DFT results

Within r2SCAN+rVV10, trigonal calcium copper tin phosphide (Ca₃Cu₂Sn₂P₄) (P3̄m1, #164) is found to have a monolayer IP of 3.74 eV, an electron affinity of the monolayer of 3.60 eV, a vertical distance between the top and bottom atoms of a layer of 14.27 angstrom, a layer strain upon isolation from the bulk of -0.2 %, an interlayer distance in the bulk crystal of 17.30 angstrom and a d_min (interlayer, atom to atom) of 3.82 angstrom.